DFT results

r²SCAN+U predicts that Li₂CeNpF₈ [I-4] has a distance to the next conduction band of its spin of 0.01 eV, a hole density of states mass of 40 m_e, an effective density of valence states at 300 K of 6.2e+21 per cm³ and a distance to the next valence band of its spin of 0.05 eV.